Calculated properties

Formula  Symmetry  Method  Result
Pt₂B  Pnnm  r2SCAN meta-GGA  E_hull 0.0 meV per atom; cohesive energy of the solid 6.14 eV/atom; density of states at the Fermi energy 0.20 per eV per atom; bare Sommerfeld coefficient 1.44 mJ/(mol K²); density ρ 16.95 g/cm3; formation energy per atom including spin-orbit coupling -0.244 eV/atom
Sn₂CuRhLa  P2₁/m  r2SCAN meta-GGA  E_hull 9 meV per atom; cohesive energy of the solid 4.62 eV/atom; density of states at the Fermi energy 0.49 per eV per atom; bare Sommerfeld coefficient 5.75 mJ/(mol K²); density ρ 8.28 g/cm3; formation energy per atom including spin-orbit coupling -0.665 eV/atom
Ga₂RhZr  Cmcm  r2SCAN meta-GGA  E_hull 15 meV per atom; cohesive energy of the solid 4.99 eV/atom; density of states at the Fermi energy 0.43 per eV per atom; bare Sommerfeld coefficient 4.04 mJ/(mol K²); density ρ 8.43 g/cm3
In₂TaTi₃  P4/mmm  r2SCAN meta-GGA  E_hull 14 meV per atom; cohesive energy of the solid 4.66 eV/atom; density of states at the Fermi energy 0.41 per eV per atom; bare Sommerfeld coefficient 5.82 mJ/(mol K²); density ρ 8.25 g/cm3; formation energy per atom including spin-orbit coupling -0.197 eV/atom
CaRhZn2  Cmcm  r2SCAN meta-GGA  E_hull 44 meV per atom; cohesive energy of the solid 3.06 eV/atom; density of states at the Fermi energy 0.38 per eV per atom; bare Sommerfeld coefficient 3.64 mJ/(mol K²); density ρ 6.05 g/cm3
CrGa₂ScSe₆  P2₁/m  PET-OMat, harmonic, at constant volume, on a structure that the potential relaxed and DFT didn't  constant-volume heat capacity CV at 298 K (MLIP, harmonic approximation) 236 J/(mol K)
Y₈Te₄Se₃S  R3̄m  r²SCAN+rVV10  E_hull 39 meV per atom; cohesive energy of the solid 5.34 eV/atom; density of states at the Fermi energy 0.32 per eV per atom; bare Sommerfeld coefficient 12.0 mJ/(mol K²); density ρ 5.96 g/cm3; formation energy per atom including spin-orbit coupling -1.838 eV/atom
Ni₃Rh₂  R3̄m  PBEsol+DMFT  γ 33.820 mJ/(mol K²)
PdRb₂C₂  P3̄m1  r2SCAN meta-GGA  heat capacity at constant volume (50 K) 51.5 J/(mol K); heat capacity at constant volume (100 K) 75.0 J/(mol K); heat capacity at constant volume (200 K) 96.0 J/(mol K); heat capacity at constant volume (298 K) 105.5 J/(mol K); heat capacity at constant volume (600 K) 115.0 J/(mol K); heat capacity at constant volume (1000 K) 120.0 J/(mol K)
Ga₄Cu₄Y₃  Immm  r2SCAN meta-GGA  E_hull 42 meV per atom; cohesive energy of the solid 4.07 eV/atom; density of states at the Fermi energy 0.73 per eV per atom; bare Sommerfeld coefficient 18.8 mJ/(mol K²); density ρ 6.74 g/cm3
YRhIn4  Cmcm  r2SCAN meta-GGA  E_hull 41 meV per atom; cohesive energy of the solid 3.73 eV/atom; density of states at the Fermi energy 0.35 per eV per atom; bare Sommerfeld coefficient 4.92 mJ/(mol K²); density ρ 7.97 g/cm3
Nb₂GaTe₄  P2₁/c  r²SCAN+rVV10  E_hull 0.0 meV per atom; cohesive energy of the solid 4.36 eV/atom; density of states at the Fermi energy 0.41 per eV per atom; bare Sommerfeld coefficient 6.72 mJ/(mol K²); density ρ 6.87 g/cm3; formation energy per atom including spin-orbit coupling -0.551 eV/atom